formula	symmetry	system	functional	remark	result
orthorhombic AuTa₃O₈	No. 72	-	r2SCAN	-	volume per atom 11.1 A^3/atom
tetragonal TaNO (110) surface	No. 109	9.7-Å-thick slab	r2SCAN+rVV10	-	surface energy per unit area 2.11 J/m²
monoclinic LiTlNd₂Mo₄O₁₆	No. 15	lithium-on-neodymium antisite (Li_{Nd}), growth conditions most conducive to defect formation	r2SCAN with HSE06 band edges	further charges may be stable	defect formation energy with EF halfway between the VBM and CBM 0.61 eV
Y2Si3	Cmcm	-	r2SCAN	-	PDOS(EF) of yttrium 4d orbitals per eV per atom of Y 0.43; PDOS(EF) of silicon 3p orbitals per eV per atom of Si 0.21
tetragonal RhIn₂	No. 123	-	r2SCAN	-	elastic constant C11 191 GPa; elastic constant C12 39.0 GPa; elastic constant C13 77.3 GPa; elastic constant C33 225 GPa; elastic constant C44 42.3 GPa; elastic constant C66 30.7 GPa
monoclinic Sr₂ZnSbP	No. 11	zinc vacancy defect (v_{Zn}), growth conditions most conducive to defect formation	r2SCAN+rVV10 with HSE06 band edges	further charges may be stable	charge-state +2 formation energy (EF at the VB maximum) 1.54 eV; charge-state +1 formation energy (EF at the VB maximum) 1.58 eV; charge-state 0 formation energy (EF at the VB maximum) 1.55 eV; charge-state -1 formation energy (EF at the VB maximum) 1.81 eV; charge-state -2 formation energy (EF at the VB maximum) 2.27 eV
MoPt3Si2	P4/mmm	-	HSE06	-	calculated energy band gap 0.00 eV
tetragonal Tm₂Ni₂Sn (201) surface	No. 127	Ni-terminated, with Tm beneath	r2SCAN	-	direction-averaged surface stress (tensile positive) 1.4 N/m
tetragonal Sr₄SbPBr₂	No. 119	4 GPa	r2SCAN	-	a 6.215 Å; c-axis lattice parameter 12.71 Å; density ρ 4.485 g/cm^3; avg. NN distance rNN 3.036 Å; shortest Br nearest-neighbour distance 3.108 Å; longest Br bond length in the first coordination shell 3.217 Å
La5Ni2Ge	I4/mcm	-	r2SCAN	-	abs. cross section per particle volume (small sphere in water, 400–700 nm) 16 μm²/μm³; abs. cross section per particle volume (small sphere in water, 700–1350 nm) 5.1 μm²/μm³
AgP2O6	Cmcm	-	r2SCAN	-	magnetic moment 0.00 μB per atom
rhombohedral YRuRh₂Ga₄	No. 166	99Ru nuclear gamma resonance (NGR) spectrum	r2SCAN	-	isomeric shift of ruthenium referred to Ru metal -0.66 mm/s; eQV_zz(Ru) -0.19 mm/s; Vzz(Ru) -2.44 ×10²¹ V/m²; (Vxx − Vyy)/Vzz at the Ru site 0.00
a-HfSiO (atomic ratio Hf:Si:O = 16.7:16.7:66.7)	-	hydrogen in an interstitial position (Hᵢ), averaged over sites	HSE06	this method missed its lab check; a learned potential made the glass	vertical CTL (-1 → 0) vs. VBM 0.21 eV; vertical trap depth below the conduction band edge for q = -1 → 0 5.78 eV
KNaS	Pnma	-	r2SCAN	-	u_rms(K) along a at 298 K 0.138 Å; rms displacement u_rms of K along [010] at T = 298 K 0.140 Å; root-mean-square displacement of potassium along the c axis at 298 K 0.150 Å; u_rms(Na) along a at 298 K 0.139 Å; rms displacement u_rms of Na along [010] at T = 298 K 0.130 Å; root-mean-square displacement of sodium along the c axis at 298 K 0.134 Å
tetragonal Ti₆Al₂C	No. 123	-	optPBE-vdW	-	density of states N(E) averaged over approximately EF ± 0.2 eV 1.017 states/eV per atom
Tm2PdGe	P21/m	(100) surface	RPBE	-	DFT-RPBE CO adsorption energy -1.06 eV